{"formula": "amorphous 70In2O3·30Ga2O3", "xc": "r2SCAN+rVV10", "remark": "a learned potential made the glass", "⟨Z*⟩ of Ga [e]": 2.95, "⟨Z*⟩ of In [e]": 3.24, "⟨Z*⟩ of O [e]": -2.10}
{"formula": "MgB2(0001)/SnSe2(0001) contact, fit 2", "xc": "r2SCAN+rVV10 with HSE06 band edges", "remark": "this method failed a lab check: a barrier's change between two metals on one substrate", "n-SBH [eV]": 0.150, "p-SBH [eV]": 1.12}
{"formula": "SrNiPd2Ga4", "sg": "R-3m", "xc": "r2SCAN meta-GGA", "Drude plasma frequency [eV]": 5.31, "v_F,rms [×10⁵ m/s]": 7.44, "product of resistivity and mean free path [×10⁻¹⁶ Ω m²]": 13.9, "ω_p,min [eV]": 2.74, "maximum Drude plasma frequency [eV]": 6.21, "product of bulk resistivity and mean free path (ρ_0λ) along the optimal axis [×10⁻¹⁶ Ω m²]": 10.4}
{"formula": "InSnICl2", "sg": "P1", "xc": "r2SCAN+rVV10", "indium 5s occupation number per atom": 1.9, "band center ε_5s − E_VBM of occupied In states [eV]": -2.73, "indium 5p occupation number per atom": 0.9, "tin 5s occupation number per atom": 1.8, "band center ε_5s − E_VBM of occupied Sn states [eV]": -5.33, "tin 5p occupation number per atom": 1.5}